Task: estimate the r2SCAN meta-GGA result for Sc2MnInC (space group P4/mmm, no. 123).
Answer: unscreened plasma energy of free electrons 3.27 eV, least unscreened plasma energy over polarisations 2.83 eV, lowest plasmon 14.15 eV, sunlight absorbed by an opaque piece 52 %, daylight through a 10 nm film 28 % and width of hyperbolic range 0.00 eV

Q: What does r2SCAN meta-GGA give for CaMgPt2Ge2 (space group P-3m1, no. 164)?
A: The unscreened plasma energy of free electrons is 5.81 eV, the least unscreened plasma energy over polarisations is 3.23 eV, the lowest plasmon is 15.58 eV, the plasmonic quality −ε1/ε2 at 633 nm is 0.47, the sunlight absorbed by an opaque piece is 41 % and the daylight through a 10 nm film is 46 %.

Task: estimate the r2SCAN meta-GGA result for BaCrCoP2 (space group I-4m2, no. 119).
Answer: unscreened plasma energy of free electrons 2.00 eV, least unscreened plasma energy over polarisations 1.23 eV, lowest plasmon 12.86 eV, sunlight absorbed by an opaque piece 60 %, daylight through a 10 nm film 36 % and width of hyperbolic range 0.00 eV

Task: estimate the r2SCAN meta-GGA result for TiPd5Cu2 (space group Pbam, no. 55).
Answer: unscreened plasma energy of free electrons 3.79 eV, least unscreened plasma energy over polarisations 2.94 eV, lowest plasmon 8.29 eV, plasmonic quality −ε1/ε2 at 633 nm 0.35, sunlight absorbed by an opaque piece 33 % and daylight through a 10 nm film 15 %